Compound & Space group & Functional & per-atom electron population of the occupied Ag(4d) states & Occupied Ag 4d band center relative to the valence band maximum [eV] & per-atom electron population of the occupied La(5d) states & Occupied La 5d band center relative to the valence band maximum [eV] & per-atom electron population of the occupied La(4f) states & Occupied La 4f band center relative to the valence band maximum [eV] \\
\hline
orthorhombic Ag$_{2}$F$_{11}$La & No. 72 & r2SCAN & 8.8 & -3.79 & 0.8 & -3.91 & 0.2 & -3.08 \\